formula  symmetry  method  refractive index in the long-wavelength limit  high-frequency dielectric constant ε∞  refractive index at a wavelength of 589 nm  double refraction at long wavelengths  double refraction for 589 nm light  V-number
rhombohedral RbErO₂  R3̄m  r2SCAN shifted to the HSE06 gap  1.82  3.32  1.85  0.057  0.060  44